DFT results

## Hf2SSe3 [P3m1]
PBE+D3(BJ) results
volume of the unit cell: 141.2 Å³
number of atoms in the cell: 6
volume per atom: 23.54 Å³

## orthorhombic AlGaB2P4 [Pmm2, No. 25]
rev-vdW-DF2 results
volume of the unit cell: 131.2 Å³
number of atoms in the cell: 8

## Pr2Cu5Al5 [Pmmm]
r²SCAN results
volume of the unit cell: 203.3 Å³
number of formula units Z: 1
volume per atom: 16.94 Å³

## rhombohedral Ge3Bi2S6 [R3m, No. 160]
LDA results
volume of the unit cell (hexagonal axes, 33 atoms): 691.1 Å³
volume per atom: 20.94 Å³

## tetragonal ZnKN [I4/mmm, No. 139]
r²SCAN results
volume of the unit cell (Z = 8): 536.6 Å³

## rhombohedral Bi3LaCa3 [R3c, No. 161]
r2SCAN+rVV10 results
volume of the unit cell (hexagonal axes, Z = 6): 1367 Å³
volume per atom: 32.54 Å³

## orthorhombic Cd2ZnMg2O5 [Imm2, No. 44]
GGA-PBEsol results
volume of the unit cell: 268.5 Å³
number of atoms in the cell: 20

## monoclinic VSeF2 [P21, No. 4]
r2SCAN+U+rVV10 results
volume of the unit cell: 1167 Å³
number of formula units Z: 18
volume per atom: 16.21 Å³

## BiSF [P3m1]
r2SCAN+rVV10 results
volume of the unit cell: 60.02 Å³
number of formula units Z: 1

## Tb3SiBr3 [I4132]
r2SCAN+rVV10 results
volume of the unit cell (56 atoms): 1519 Å³
volume per atom: 27.12 Å³

## orthorhombic TaHfSi4 [F222, No. 22]
GGA-PBE results
volume of the unit cell: 368.6 Å³
number of atoms in the cell: 24

## trigonal Au2CaBaGe2 [P-3m1, No. 164]
GGA-PBE results
volume of the unit cell: 148.5 Å³
number of atoms in the cell: 6

## monoclinic Pt2NbTaS6Se2 [Cm, No. 8]
r2SCAN+D3(BJ) results
volume of the unit cell: 468.9 Å³
number of formula units Z: 2

## Li4Au2GaAs [Cm]
GGA-PBEsol results
volume of the unit cell (Z = 2): 235.9 Å³
volume per atom: 14.75 Å³

## rock-salt RbH
optB88-vdW results
volume of the unit cell: 209.2 Å³
number of formula units Z: 4

## orthorhombic SnSr4Se2S3 [Imm2, No. 44]
r²SCAN results
volume of the unit cell (Z = 2): 572.4 Å³

## orthorhombic IrMo5 [Amm2, No. 38]
PET-OMat-S (machine-learned potential) results
volume of the unit cell (Z = 2): 188.2 Å³

## rhombohedral BiAsTe3 [R3m, No. 160]
r2SCAN+D4 results
volume of the unit cell (hexagonal axes, Z = 3): 473.6 Å³

## cubic CoMn2Ge [F-43m, No. 216]
GGA-PBEsol results
remark: doubtful
volume of the unit cell (16 atoms): 180.2 Å³

## monoclinic Lu2Se3 [P21/m, No. 11]
HSE12 results
volume of the unit cell (10 atoms): 251.2 Å³

## Rb4OBr2 [I4/mmm]
r2SCAN+rVV10 results
volume of the unit cell (Z = 2): 494.9 Å³

## orthorhombic Mo4Ta [Fmmm, No. 69]
PET-MAD-S 1.6 (machine-learned potential) results
volume of the unit cell: 323.4 Å³
number of formula units Z: 4
volume per atom: 16.17 Å³

## trigonal CrEuPoO6 [P-31c, No. 163]
r²SCAN results
volume of the unit cell: 241.9 Å³
number of formula units Z: 2
volume per atom: 13.44 Å³

## tetragonal W7Ti [P4/mmm, No. 123]
r²SCAN results
volume of the unit cell: 126.6 Å³
number of formula units Z: 1